r2SCAN+rVV10 run on Pm-3m BaSnO3(110) on C2 BaTi2O5(10-1) finished: work of separation = 2.11 J/m², shortest distance across = 1.87 Å, interface dipole = 0.168 eV
r2SCAN run on Mn3FeP2 (Pmc21) finished: elastic constant (C11) = 199 GPa, elastic constant (C12) = 96.5 GPa, elastic constant (C13) = 116 GPa, elastic constant (C22) = 268 GPa, elastic constant (C23) = 58.8 GPa, elastic constant (C33) = 219 GPa